Simulation summary

Hf2CSi in Pmn21, #31 / PBEsol / energy of formation: -0.53 eV per atom
TmNiSb(110) on Ge(110), lattice match 2 / r2SCAN+rVV10 / work of separation: 1.80 J/m² / shortest distance across: 2.34 Å / interface dipole: -0.921 eV